DFT results

formula & space group & theory & result \\
\hline
Nb₃WS₈ & R-3m & BEEF-vdW & unit cell volume (hexagonal axes) 746.8 Å³; number of formula units Z 3; volume per atom 20.74 Å³ \\
Sb₂S₃ & C2/m & PET-OMat-S+D3(BJ) (machine-learned potential) & unit cell volume 478.0 Å³; number of atoms in the cell 20 \\
Co4CuRhAl2 & Cmmm & GGA-PBEsol & unit cell volume 182.8 Å³; number of formula units Z 2; volume per atom 11.43 Å³ \\
AuAg₉Bi₂ & Cmmm & PET-MAD-S 1.6 (machine-learned potential) & unit cell volume 466.1 Å³; number of formula units Z 2 \\
LaYTi2O6 & Pm & GGA-PBE & unit cell volume (10 atoms) 132.5 Å³ \\
RhAsSe & Pca2₁ & r²SCAN & unit cell volume 212.9 Å³; number of atoms in the cell 12 \\
Nb4V2C3 & P31m & HISS & unit cell volume (9 atoms) 114.3 Å³ \\
RuVO₄ & Cmmm & GGA-PBE & unit cell volume (Z = 2) 122.9 Å³ \\
hexagonal La₂O₃ & P-3m1 & PET-MAD-S 1.6+D3(BJ) (machine-learned potential) & unit cell volume (Z = 1) 80.50 Å³ \\
ordered In₀.₂₅Ga₀.₂₅Al₀.₅Sb₀.₇₅As₀.₂₅ & Cm & GGA-PBEsol & unit cell volume 367.0 Å³; number of atoms in the cell 16; volume per atom 22.93 Å³ \\
K₃PuNb₂O₉ & P-3m1 & r2SCAN+U & unit cell volume 204.5 Å³; number of formula units Z 1 \\
Cs2K3CuO2Te & P-4m2 & MACE-MPA-0 (machine-learned potential) & unit cell volume (9 atoms) 305.1 Å³ \\
SnGeSi2O8 & P1 & MACE-MPA-0+D3(BJ) (machine-learned potential) & unit cell volume 189.2 Å³; number of formula units Z 1 \\
Co₂In₃Ni₂ & R3m & GGA-PBEsol & unit cell volume (hexagonal axes, Z = 3) 324.5 Å³ \\
GaAlInB₂N₅ & Cm & MACE-MPA-0 (machine-learned potential) & unit cell volume 191.6 Å³; number of formula units Z 2; volume per atom 9.580 Å³ \\
TaNb3W2Zn2 & I4mm & GGA-PBEsol & unit cell volume 257.8 Å³; number of formula units Z 2 \\